| Compound | Space group | Theory | Mean distance d_avg of the 7 nearest atoms from the Sc site [Å] |
|---|---|---|---|
| Sc4Te3SeS3 | C2, no. 5 | DFT (r2SCAN) | 2.826 |